* V$_5$Pt (C2/m): r2SCAN+SOC volume of the unit cell 161.1 Å³, number of formula units Z 2, volume per atom 13.43 Å³
* L12 LaPd3 (Pm-3m): r2SCAN volume of the unit cell (4 atoms) 74.24 Å³
* InGaAl₂N₄ (Cm): vdW-DF2 cell volume 208.3 Å³, number of atoms in the cell 16, volume per atom 13.02 Å³
* MgCl6 (P-1): r2SCAN unit cell volume 180.1 Å³, number of formula units Z 1
* InB2AsBi2 (Cm): PET-OMAD-S (machine-learned potential) unit cell volume 263.8 Å³, number of formula units Z 2
* AgCuHgSiTe$_4$ (I$\bar{4}$): PET-OMat-S (machine-learned potential) unit cell volume (16 atoms) 488.5 Å³
* Hf2Pt2AlSb (I-42d): PBEsol volume of the conventional unit cell 484.6 Å³, number of atoms in the cell 24, volume per atom 20.19 Å³
* CaMgBeP2 (P3m1): r2SCAN cell volume V (Z = 1) 94.90 Å³
* SnGe2Si2 (Imm2): HSE06 unit-cell volume 477.5 Å³, number of formula units Z 4
* Y$_2$Hf$_3$C$_4$P (R3m): PET-MAD-S 1.6 (machine-learned potential) unit-cell volume (hexagonal axes, Z = 3) 449.8 Å³, volume per atom 14.99 Å³
* MnFePt$_2$ (Pmmm): MACE-MPA-0 (machine-learned potential) cell volume (Z = 1) 57.72 Å³, volume per atom 14.43 Å³
* GdSCl (Pmmn): r2SCAN+rVV10 unit-cell volume (Z = 2) 161.9 Å³, volume per atom 26.99 Å³